Calculated properties

With HSE06, we obtain for a hydrogen–vacancy defect pair (H$_{i}$–V$_{Hf}$) in o-hafnium oxide [Pca2$_1$, No. 29] (remark: v_Hf can rearrange into a lower defect) an E$_{bind}$ for V$_{Hf}$[−2] + H$_{i}$[+1] → (V$_{Hf}$–H$_{i}$)[−1] (energy cost of separating the pair) of 1.89 eV.